{"compound": "Mn9Al", "space_group": "P4/m", "method": "r2SCAN meta-GGA", "unit-cell volume (Z = 1) [Å³]": 142.3}